Simulation summary

monoclinic hafnium(IV) oxide in No. 14, defect pair of an interstitial lithium atom and a tin substitutional on hafnium (Liᵢ–Sn_Hf) by HSE06 → net magnetic moment of the defect with charge +1 0 Bohr magnetons, net magnetic moment of the defect with charge -1 0 Bohr magnetons
hexagonal strontium nitride bromide (Sr₂NBr) in No. 194 by r²SCAN+rVV10 → distance to the convex hull 0.0 meV/atom, cohesive energy Ec 4.10 eV atom⁻¹, mass per unit volume 4.62 g/cm^3
orthorhombic dipotassium trithionate (K₂S₃O₆) in No. 62 by r2SCAN → electron m* (∥ b) 2.4 m_e, electron m* (∥ a) 14 m_e, c-axis electron effective mass 14 m_e
post-perovskite magnesium metasilicate, chromium substitutional on silicon (CrSi), dopant: Cr, 16.7% by r²SCAN-L → M_tot per cell 2 Bohr magnetons, largest atomic spin magnetic moment 1.957 Bohr magnetons